Calculated properties

K2B2Se3O10 in Pnma | r²SCAN | distance to the convex hull 0.0 meV/atom | energy of cohesion 4.58 eV per atom | ρ 3.10 g/cm³
Na2RhF6 in P42/mnm | r²SCAN | distance to the convex hull 0.0 meV/atom | energy of cohesion 3.81 eV per atom | ρ 3.53 g/cm³
BaSr2CaSb2O in I4mm | r²SCAN+rVV10 | distance to the convex hull 80 meV/atom | energy of cohesion 4.22 eV per atom | ρ 4.72 g/cm³ | DFT+SOC formation energy -1.825 eV per atom
lanthanum yttrium nitride (LaY5N6) in C2/m | r²SCAN | distance to the convex hull 35 meV/atom | energy of cohesion 6.29 eV per atom | ρ 6.02 g/cm³
BaHI in P4/nmm | r²SCAN+rVV10 | distance to the convex hull 0.0 meV/atom | energy of cohesion 3.47 eV per atom | ρ 5.16 g/cm³ | DFT+SOC formation energy -1.461 eV per atom [expt.: density 4.8 g/cm³ (PbClF type, 298 K)]
Rb2GeTe3 in C2/m | r²SCAN+rVV10 | distance to the convex hull 23 meV/atom | energy of cohesion 2.95 eV per atom | ρ 4.24 g/cm³ | DFT+SOC formation energy -0.746 eV per atom
VWO4 in P-1 | r²SCAN+U | distance to the convex hull 35 meV/atom | ρ 7.61 g/cm³
ytterbium chromium fluoride (YbCrF6) in R-3 | r²SCAN+U | distance to the convex hull 26 meV/atom | ρ 4.84 g/cm³
potassium lanthanum praseodymium selenide (K4La3PrSe8) in R-3m | r²SCAN+rVV10 | distance to the convex hull 0.0 meV/atom | ρ 4.42 g/cm³
cesium silver neptunium iodide (Cs2AgNpI6) in P-3m1 | r²SCAN+U | distance to the convex hull 0.0 meV/atom | ρ 5.02 g/cm³
RaPb2Br6 in P-31m | r²SCAN+rVV10 | distance to the convex hull 79 meV/atom | energy of cohesion 3.32 eV per atom | ρ 5.16 g/cm³ | DFT+SOC formation energy -1.395 eV per atom
BaBi2S4 in Cc | r²SCAN+rVV10 | distance to the convex hull 56 meV/atom | energy of cohesion 3.83 eV per atom | ρ 6.03 g/cm³ | DFT+SOC formation energy -0.939 eV per atom
PbO in Fmm2 | r²SCAN+rVV10 | distance to the convex hull 69 meV/atom | energy of cohesion 4.18 eV per atom | ρ 8.74 g/cm³ | DFT+SOC formation energy -1.082 eV per atom [expt.: PbO (litharge, P4/nmm): density 9.36 g/cm³, formation enthalpy -217.3 kJ/mol (298 K); PbO (phase not stated): cohesive energy 662 kJ/mol (heats of formation)]
pyrochlore calcium pyroantimonate | r²SCAN | distance to the convex hull 27 meV/atom | energy of cohesion 4.98 eV per atom | ρ 5.23 g/cm³ | DFT+SOC formation energy -2.325 eV per atom
Zn2(O2)F4 in C2/m | r²SCAN+rVV10 | distance to the convex hull 76 meV/atom | energy of cohesion 3.48 eV per atom | ρ 3.89 g/cm³
francium beryllium oxide (Fr6Be8O11) in P-1 | r²SCAN | distance to the convex hull 34 meV/atom | ρ 6.09 g/cm³ | DFT+SOC formation energy -2.291 eV per atom